Compound  Symmetry  Method  Result
BaMgAgZn2  No. 44  r2SCAN  field gradient Vzz (Ba) -0.35 ×10²¹ V/m²; field gradient's asymmetry (Ba) 0.74; quadrupole coupling size (Ba) 1.98 MHz; highest NQR line (Ba) 1.08 MHz; field gradient Vzz (Mg) -0.27 ×10²¹ V/m²; field gradient's asymmetry (Mg) 0.88
CaCuScTe3  P21/m  r²SCAN+rVV10  field gradient Vzz (Ca) -1.27 ×10²¹ V/m²; field gradient's asymmetry (Ca) 0.72; quadrupole coupling size (Ca) 1.25 MHz; highest NQR line (Ca) 0.253 MHz; field gradient Vzz (Cu) -0.45 ×10²¹ V/m²; field gradient's asymmetry (Cu) 0.50
La3Al2O7  I4/mmm  r2SCAN  field gradient Vzz (Al) 0.56 ×10²¹ V/m²; field gradient's asymmetry (Al) 0.00; quadrupole coupling size (Al) 1.97 MHz; highest NQR line (Al) 0.591 MHz
CdMnGa4S8  No. 81  r2SCAN  field gradient Vzz (Cd) 3.34 ×10²¹ V/m²; field gradient's asymmetry (Cd) 0.00; field gradient Vzz (Mn) 2.53 ×10²¹ V/m²; field gradient's asymmetry (Mn) 0.00; quadrupole coupling size (Mn) 20.2 MHz; highest NQR line (Mn) 6.05 MHz
Sr2EuI6  No. 12  r²SCAN+rVV10  field gradient Vzz (Sr) 1.12 ×10²¹ V/m²; field gradient's asymmetry (Sr) 0.07; quadrupole coupling size (Sr) 8.27 MHz; highest NQR line (Sr) 1.38 MHz; field gradient Vzz (Eu) 2.21 ×10²¹ V/m²; field gradient's asymmetry (Eu) 0.08
C12H14Cl2N2  Pnnm  r²SCAN+rVV10  field gradient Vzz (N) -1.48 ×10²¹ V/m²; field gradient's asymmetry (N) 0.10; quadrupole coupling size (N) 0.734 MHz; highest NQR line (N) 0.568 MHz; field gradient Vzz (Cl) -1.44 ×10²¹ V/m²; field gradient's asymmetry (Cl) 0.26
La6Ge2PTe3  C2/m  r²SCAN+rVV10  field gradient Vzz (Ge) 1.18 ×10²¹ V/m²; field gradient's asymmetry (Ge) 0.29; quadrupole coupling size (Ge) 5.60 MHz; highest NQR line (Ge) 0.927 MHz; field gradient Vzz (P) -0.56 ×10²¹ V/m²; field gradient's asymmetry (P) 0.89
SrMgPt2In  No. 119  r2SCAN  field gradient Vzz (Sr) 6.89 ×10²¹ V/m²; field gradient's asymmetry (Sr) 0.00; quadrupole coupling size (Sr) 50.8 MHz; highest NQR line (Sr) 8.47 MHz; field gradient Vzz (Mg) 0.33 ×10²¹ V/m²; field gradient's asymmetry (Mg) 0.00